r2SCAN+rVV10 run on AsTeSe4 (C2/m), (100) surface finished: surface energy = 0.19 J/m²